[r2SCAN] CaRh2SiP in I4mm: E above hull = 0.0 meV atom⁻¹, cohesive energy E_c = 5.29 eV per atom, DOS at E_F = 0.54 per eV per atom, unrenormalised electronic heat capacity coefficient = 6.40 mJ/(mol K²), theoretical density = 6.30 g/cm^3
[PBEsol+DMFT] fluorite-type CoSi2 in Fm-3m, -1% biaxial strain in the (001) plane: Sommerfeld constant = 2.580 mJ/(mol K²) [lab value: unstrained CoSi2 (Fm-3m): Sommerfeld coefficient = 3.69 mJ/(mol K²) (low-temperature specific heat)]